MnSnO4 [Cmmm]
functional: MACE-MPA-0 (machine-learned potential)
unit-cell volume (Z = 2): 134.0 Å³
volume per atom: 11.17 Å³

ordered Zr₀.₅Ti₀.₅O₂ [P2/c, No. 13]
functional: rigid-ion Morse (force field)
unit-cell volume: 154.1 Å³
number of atoms in the cell: 12
volume per atom: 12.84 Å³

Cs₃CuCd₂F₉ [C2/m, No. 12]
functional: r2SCAN+U
unit-cell volume: 507.3 Å³
number of atoms in the cell: 30

V₃Rh [Pm3̄n, No. 223]
functional: PET-MAD-S 1.6 (machine-learned potential)
unit-cell volume (8 atoms): 106.9 Å³

Mn₁₁NiP₂₃N [P1, No. 1]
functional: r2SCAN meta-GGA
unit-cell volume: 487.4 Å³
number of formula units Z: 1
volume per atom: 13.54 Å³

Na2YBiTe2Se2 [P2/m]
functional: r2SCAN+D3(BJ)-ATM
unit-cell volume (8 atoms): 232.3 Å³

CaSbO(AsO₄) [P2₁2₁2₁, No. 19]
functional: r2SCAN meta-GGA
unit-cell volume: 476.8 Å³
number of atoms in the cell: 32

Be₅Hf [P6/mmm, No. 191]
functional: SevenNet-l3i5 (machine-learned potential)
unit-cell volume: 60.77 Å³
number of formula units Z: 1

HfPd₃Al₂ [P3̄m1, No. 164]
functional: r2SCAN meta-GGA
unit-cell volume: 187.6 Å³
number of atoms in the cell: 12

CaHgO₂ [P6₃/mmc, No. 194]
functional: MACE-MPA-0 (machine-learned potential)
unit-cell volume (Z = 2): 144.4 Å³

L12 Pt₃In
functional: DFT (PBEsol)
unit-cell volume (4 atoms): 63.67 Å³
volume per atom: 15.92 Å³

SiC₃ [P31m, No. 157]
functional: GFN1-xTB (tight binding)
unit-cell volume: 99.56 Å³
number of formula units Z: 3